Simulation summary

With HSE06, we obtain for CaRu2GeAs in I4mm (-0.5% biaxial strain in the (100) plane) a lowest zone-centre optic mode frequency (negative when imaginary) of 151.9 cm-1. Measurements on Gd3Al5O12 (Ia-3d) find an optical gap of 5.87 eV (garnet, UV/vis absorption). Calculations on gadolinium aluminum garnet (Gd3Al5O12) with HSE06 yield a calculated lowest direct bandgap of 5.99 eV. With HSE06, we obtain for ScCmO3 in Pnma a calculated band gap Eg of 5.72 eV. With r2SCAN shifted to the HSE06 gap, we obtain for RaPb3O4 in P-62c an absorption threshold for vertical transitions at α = 1 μm⁻¹ of 2.93 eV, a calculated onset–gap separation (E_onset − E_gap) of 0.04 eV, an absorption threshold for vertical transitions at α = 10 μm⁻¹ of 3.98 eV, a direct optical absorption coefficient α at λ = 589 nm of 0.00 per μm and an ideal solar cell efficiency η (thickness L = 0.5 μm, direct absorption) of 5.1 %. With r2SCAN+U, we obtain for CsRb2PuBr6 in P21/c an absolute value of the spin moment μS at the Pu site (SOC included) of 4.64 μB and a total spin magnetic moment with spin-orbit coupling of 4.86 μB per formula unit. With r2SCAN, we obtain for Al on the Pt site (Al_Pt) (site 2 of 2) in RhPt4Cu7 in P-3m1 (25% Al doping) a lattice constant a of 2.687 Å, a length of lattice vector c of 25.16 Å, an average bond length at the dopant site (12 nearest neighbors) of 2.626 Å and a change in average atomic volume of -0.611 %. With PET-MAD-S 1.6 (machine-learned potential), we obtain for W2Ru3Ni in Cm (biaxially strained by -2.4% in the (100) plane) an atomic volume of 13.8 Å³ per atom. With HSE06 + SOC, we obtain for electrons in Na3VOS3 in Cmc21 a thermopower at 600 K for a doping level of 1e+18 cm⁻³ of -752 μV/K, a thermopower at 600 K for a doping level of 1e+19 cm⁻³ of -554 μV/K, a thermopower at 600 K for a doping level of 1e+20 cm⁻³ of -356 μV/K and a thermopower at 600 K for a doping level of 1e+21 cm⁻³ of -161 μV/K. Calculations on the 121Sb Mössbauer parameters of Ti6IrSb in Pm-3 with r2SCAN yield a Sb isomer shift relative to InSb of 2.60 mm/s, an e²qQ for Sb of -0.08 mm/s, a principal EFG component Vzz at the Sb site of 0.177 ×10²¹ V/m² and an EFG asymmetry (Sb) of 0.82. Calculations on a neutral Sc vacancy (Vac_Sc) in Mg2ScVO6 in R3 (simulation box of 40 atoms) with PBEsol (remark: doubtful) yield a calculated widest band gap in the vicinity of the Fermi level of 1.319 eV. With r2SCAN with HSE06's shift, we obtain for glassy Si–Al–P–O (26.7 at.% Si, 5.1 at.% Al, 2 at.% P and 66.2 at.% O) (remark: a learned potential made the glass) a calculated Tauc-plot optical bandgap of 7.315 eV and an index of refraction (n) for 633 nm light of 1.477. With r2SCAN, we obtain for W2Rh3Ir3 in Pm a mean Bader effective charge QB of W of 1.24 e, a mean Bader effective charge QB of Rh of -0.26 e and a mean Bader effective charge QB of Ir of -0.56 e.